Computed values

Formula  Symmetry  Method  Result
monoclinic NiCo3Mo3TiSi4  Pm, #6  r2SCAN  unit cell volume (24 atoms) 290.4 Å³
rhombohedral Li4NF  R-3m, #166  LAK  unit cell volume (hexagonal axes) 178.8 Å³; number of atoms in the cell 18
hexagonal Co4YB  P6/mmm, #191  PBEsol  unit cell volume 142.9 Å³; number of atoms in the cell 12
tetragonal Sn6Ni4Mg  I-42m, #121  r2SCAN  unit cell volume 419.8 Å³; number of atoms in the cell 22
CrB-type NiZr  -  PBEsol  unit cell volume 129.2 Å³; number of formula units Z 4
monoclinic Mn2CuF6  P2, #3  r2SCAN+U  unit cell volume 221.6 Å³; number of formula units Z 2
tetragonal CrWO6  P42_12, #90  PET-MAD-S 1.6 (machine-learned potential)  unit cell volume 214.6 Å³; number of atoms in the cell 16; volume per atom 13.41 Å³
MgCu2SiTe3Se  Cm  HISS+SOC  unit cell volume 420.7 Å³; number of formula units Z 2; volume per atom 26.29 Å³
tetragonal In2PdHf  P4/mmm, #123  rev-vdW-DF2  unit cell volume 78.81 Å³; number of formula units Z 1
monoclinic NiZr4P6O24  Pc, #7  r2SCAN+U  unit cell volume 992.6 Å³; number of atoms in the cell 70; volume per atom 14.18 Å³
Sr2InSbN4  C2/m  PBE  unit cell volume 237.6 Å³; number of formula units Z 2
monoclinic Ag2Pd6Pt  C2/m, #12  EAM (force field)  unit cell volume (Z = 2) 272.4 Å³